1. CaCuNiF6 [P42nm]: HSE max abs(m) in Ni atomic spheres 1.75 Bohr magnetons, max abs(m) in Cu atomic spheres 0.84 Bohr magnetons
2. AgBr₄Ca [No. 14]: HSE max abs(m) in Ag atomic spheres 0.32 Bohr magnetons, max abs(m) in Br atomic spheres 0.14 Bohr magnetons
3. CrO₅SiZn [No. 2]: HSE max abs(m) in Cr atomic spheres 1.73 Bohr magnetons
4. FMn₆O₁₁ [No. 1]: HSE max abs(m) in Mn atomic spheres 3.23 Bohr magnetons